First-principles data

- monoclinic TiBO3 in #15: DFT (r2SCAN) density 3.77 g/cm³, energy above competing phases 26 meV/atom, cohesive energy 6.74 eV/atom
- cubic MgHfNi4 in #216: HSEsol density of states within about 0.2 eV of the Fermi level 0.481 states/eV per atom, shear modulus (Hill average) 75.80 GPa, Young's modulus (Hill average) 199.3 GPa, elastic constant C11 254.7 GPa, elastic constant C12 141.4 GPa, elastic constant C44 92.12 GPa
- δ-AuSn, +2.4% (0001) biaxial strain: WC lowest optical phonon at the zone centre (negative if imaginary) 41.54 cm⁻¹
- hexagonal Y3PdCu2Al3 in #189: DFT (r2SCAN) unscreened plasma energy of free electrons 4.02 eV, least unscreened plasma energy over polarisations 3.69 eV, lowest plasmon 14.02 eV, plasmonic quality −ε1/ε2 at 633 nm 0.05, sunlight absorbed by an opaque piece 44 %, daylight through a 10 nm film 30 %
- ScCo8 in I4/mmm: DFT (r2SCAN) resistivity times mean free path along worst axis 17.6 ×10⁻¹⁶ Ω m², spin polarisation of current 55 %
- tetragonal BaAg2GeSi in #107: DFT (PBEsol) formation energy -0.34 eV/atom
- orthorhombic Sc3Mg2Pd3 in #71: DFT (r2SCAN) mean Bader basin volume (Sc) 11.8 Å³, mean Bader basin volume (Mg) 15.6 Å³, mean Bader basin volume (Pd) 28.3 Å³
- SnxSi1−xSe2 (x = 0.879) in #164, random alloy: r2SCAN+rVV10 mean nearest neighbour distances (Sn–Se) 2.71 Å, mean nearest neighbour distances (Si–Se) 2.51 Å
- V5Ga2C3 in R-3m: DFT (r2SCAN) bulk modulus 204 GPa
- cubic SrCu3Ru4O12 in #204: DFT (r2SCAN) largest atomic moment 0.94 μB, magnetisation 0.28 T, size of the spin polarisation at Fermi level 100 %
- MgPd2Bi in Fm-3m: DFT (r2SCAN) states at the Fermi level 0.33 per eV per atom
- O3-type NaCrS2: DFT (r2SCAN) mean spins with what they induce (Cr) 3 μB
- monoclinic CaPdF4 in #14: DFT (r2SCAN) nearest neighbours (Pd–F) 2.15 Å, nearest neighbours (Ca–F) 2.24 Å
- hexagonal W5N6 in #193: DFT (r2SCAN) shear modulus 242 GPa, Young's modulus 591 GPa, Poisson ratio 0.22, density 14.4 g/cm³, hydrostatic bulk modulus 352 GPa, universal anisotropy index 0.06
- Ti3W in Fm-3m: DFT (r2SCAN) interband ε2 (3 eV) 16, interband ε2 (5 eV) 12
- cubic Si(110)/orthorhombic Ca3SiO(100): r2SCAN+rVV10 work of separation 1.93 J/m², shortest distance across 2.23 Å, interface dipole 2.78 eV